Simulation summary

formula & symmetry & theory & remark & result \\
\hline
Rb$_2$WO$_4$ & No. 12 & r²SCAN & - & bulk modulus B$_0$ 29 GPa \\
Ca2SnGeN4 & Pmn21 & r²SCAN & elastically unstable & stiffness matrix element C$_{11}$ 212 GPa; stiffness matrix element C$_{12}$ 69.1 GPa; stiffness matrix element C$_{13}$ 56.5 GPa; stiffness matrix element C$_{22}$ 215 GPa; stiffness matrix element C$_{23}$ 108 GPa; stiffness matrix element C$_{33}$ 150 GPa \\
FeCoCuGe2 & Pmma & r²SCAN & - & stiffness matrix element C$_{44}$ 63.7 GPa; stiffness matrix element C$_{55}$ 54.1 GPa; stiffness matrix element C$_{66}$ 72.2 GPa \\
TaNbAuC & R3m & r²SCAN & - & V$_{zz}$(Ta) 7.23 ×10²¹ V/m²; EFG asymmetry parameter η at the Ta site 0.00; Ta quadrupolar coupling magnitude 554 MHz; highest Ta NQR frequency 119 MHz; V$_{zz}$(Nb) 2.72 ×10²¹ V/m²; EFG asymmetry parameter η at the Nb site 0.00 \\